First-principles data

Q: What does optPBE-vdW give for tetragonal InSn (P4/mmm, No. 123)?
A: The lowest optical phonon frequency at Γ (imaginary shown as negative) is 22.81 cm-1.

Task: estimate the DFT (PBEsol) result for trigonal Pb5SnS4Se2 (P-3m1, No. 164).
Answer: lowest optical phonon frequency at Γ (imaginary shown as negative) 24.32 cm-1

Task: estimate the DFT (LDA) result for rhombohedral Sr2CuO2I (R-3m, No. 166).
Answer: lowest optical phonon frequency at Γ (imaginary shown as negative) 57.52 cm-1

Task: estimate the PET-MAD-S 1.6 (machine-learned potential) result for LaMgPS (R-3m).
Answer: lowest optical phonon frequency at Γ (imaginary shown as negative) 62.72 cm-1

Q: What does DFT (PBEsol) give for orthorhombic SiO2 (Ibam, No. 72)?
A: The lowest optical phonon frequency at Γ (imaginary shown as negative) is -41.20 cm-1, the ⟨ε∞⟩ is 2.423 and the isotropically averaged refractive index n(λ → ∞) is 1.556.
Experiment gives SiO2 (phase not stated) an electronic permittivity of 2.3 (from n squared). Experiment gives SiO2 (quartz, P3121) a refractive index of 1.55 (average index).

Q: What does DFT (r2SCAN) give for Ge4SSe3 (R-3m)?
A: The lowest optical phonon frequency at Γ (imaginary shown as negative) is -124.4 cm-1.

Task: estimate the PET-OMat-S (machine-learned potential) result for HfZr3Pt2 (P4mm).
Answer: lowest optical phonon frequency at Γ (imaginary shown as negative) 64.09 cm-1

Task: estimate the DFT (PBEsol) result for cubic spinel CdIn2O4 (-0.5% uniaxial strain along [001]).
Answer: lowest optical phonon frequency at Γ (imaginary shown as negative) 81.28 cm-1

Q: What does DFT (PBEsol) give for tetragonal Li2MgCdAs2 (P-4m2, No. 115)?
A: The lowest optical phonon frequency at Γ (imaginary shown as negative) is 82.37 cm-1.

Task: estimate the DFT (PBEsol) result for orthorhombic Y2ScInN4 (Cmmm, No. 65).
Answer: lowest optical phonon frequency at Γ (imaginary shown as negative) 87.37 cm-1

Q: What does PET-OMat-S (machine-learned potential) give for half-Heusler MgPtSb (+1% biaxial strain in the (110) plane, other dimensions held)?
A: The lowest optical phonon frequency at Γ (imaginary shown as negative) is 114.3 cm-1.

Q: What does DFT (PBEsol) give for tetragonal ZrVAs (I4/mmm, No. 139)?
A: The lowest optical phonon frequency at Γ (imaginary shown as negative) is 120.1 cm-1.

Task: estimate the DFT (r2SCAN) result for rhombohedral ordered Sn0.4375Si0.5625 (R3m, No. 160) (remark: metallic, and in good metals electrons carry most of the heat; the lattice part leaves out scattering by electrons, so may be too high).
Answer: lowest optical phonon frequency at Γ (imaginary shown as negative) 26.16 cm-1 and phonon thermal conductivity along the c-axis at 300 K 4.098 W/mK

Task: estimate the PET-OMat-S (machine-learned potential) result for c-Zr3N4 (+1% biaxial strain in the (110) plane, other dimensions held).
Answer: lowest optical phonon frequency at Γ (imaginary shown as negative) 112.0 cm-1

Task: estimate the PET-OMat-S (machine-learned potential) result for Sn4Ge7C (P3m1).
Answer: lowest optical phonon frequency at Γ (imaginary shown as negative) 23.95 cm-1

Task: estimate the PET-OMAD-S (machine-learned potential) result for trigonal In3Y4BN8 (P3m1, No. 156).
Answer: lowest optical phonon frequency at Γ (imaginary shown as negative) -358.8 cm-1